First-principles data

hexagonal ZnO(10-10) on SiO2(110) [I-42d] by r2SCAN+rVV10 with HSE06 band edges → hole barrier from the film into the substrate 2.57 eV, electron barrier from the substrate into the film -2.73 eV
Ba2 Lu1 O5 Y1 (P1) by B3LYP+SOC → mixing enthalpy with respect to Ima2 Ba2Lu2O5 and Ima2 Ba2Y2O5 -0.027 meV atom⁻¹
RbCr(C2O4)2·2H2O (C2/m) by r2SCAN+U → CBM effective mass 11.00 m_e
Fe1 N1 Nb3 (Cmcm) by r²SCAN → intraband plasma frequency 2.34 eV, RMS Fermi velocity 2.10 ×10⁵ m/s, ρ0λ product 20.9 ×10⁻¹⁶ Ω m², lowest Drude plasma frequency 2.18 eV, largest principal value of ωp 2.56 eV, resistivity scaling figure of merit ρλ for the best axis 17.9 ×10⁻¹⁶ Ω m²
MgTi3O6 (R-3) by r2SCAN+U → computed minimum direct energy gap 1.09 eV
Pb1 S5 Sr4 (I4/m) by PET-MAD-S 1.6 (machine-learned potential) → G_Hill 34.06 GPa, VRH-averaged elastic modulus E 84.20 GPa, elastic constant C11 112.5 GPa, elastic constant C12 27.91 GPa, elastic constant C13 18.63 GPa, elastic constant C33 123.2 GPa
BaZnSnS4 (Fdd2), N on S's site, site 16b at 0.03 0.38 0.63 by r2SCAN+rVV10 with HSE06 band edges → (2+/0) level's depth below the conduction band minimum 2.85 eV, acceptor ionization energy (0/−) 1.15 eV, (0/−) level's depth below the conduction band minimum 2.26 eV
N6 Si2 Sr5 (C2/c) by r²SCAN → energy separation ΔE to the next valence band 0.02 eV
C9H14N2O2S2 (P-1) by r2SCAN+rVV10 → 11 component of the elastic stiffness tensor in Voigt notation 29.2 GPa, 12 component of the elastic stiffness tensor in Voigt notation 4.0 GPa, 13 component of the elastic stiffness tensor in Voigt notation 3.8 GPa, 22 component of the elastic stiffness tensor in Voigt notation 17.9 GPa, 23 component of the elastic stiffness tensor in Voigt notation 10.3 GPa, 33 component of the elastic stiffness tensor in Voigt notation 22.4 GPa
Lu3ScO6 (R-3) by r²SCAN → √⟨u_c²⟩ of Lu at 298 K 0.063 angstrom, rms displacement of Lu perpendicular to c at 298 K 0.059 angstrom, √⟨u_c²⟩ of Sc at 298 K 0.065 angstrom, rms displacement of Sc perpendicular to c at 298 K 0.062 angstrom, √⟨u_c²⟩ of O at 298 K 0.077 angstrom, rms displacement of O perpendicular to c at 298 K 0.071 angstrom
Au1 O2 Sc1 (01-12) (R-3m), O-terminated, with AuSc beneath by r²SCAN → vertical relaxation of surface oxygen (negative towards the centre of the slab) -0.11 angstrom
Cs2TlIrF6 (Fm-3m) by r²SCAN → dNN(Ir–F) 2.02 angstrom, dNN(Tl–F) 2.62 angstrom, dNN(Cs–F) 3.30 angstrom
Ca2 Cu5 Ni12 (R-3m) by r²SCAN → Ca-3d N(EF) per eV per Ca atom 0.14, Ni-3d N(EF) per eV per Ni atom 1.51, Cu-3d N(EF) per eV per Cu atom 0.22
C5 Mo1 Si3 Ta1 (P3m1) by PBEsol+DMFT → largest paramagnetic-state d-shell local moment at long times 0.209 Bohr magnetons, largest unscreened (instantaneous) d-shell local moment 1.756 Bohr magnetons, mass enhancement m*/m 1.115
Cu2 Ga2 Hf1 (I4/mmm) by r²SCAN → density of states at the Fermi level 0.34 per eV per atom
As1 Cr1 Se4 (C2/m), calculated at 300 K by r2SCAN+rVV10 (remark: metallic, and in good metals electrons carry most of the heat; the lattice part leaves out scattering by electrons, so may be too high) → κph 6.1 W/mK, κL (isotopically pure) 6.2 W/mK, κL at 100 nm grain size 4.4 W/mK, lattice thermal diffusivity 3.4 mm²/s, constant-volume volumetric heat capacity ρc_v 1.80 MJ/(m³ K), heat-capacity-weighted mean anharmonic linewidth relative to frequency (%) 1.2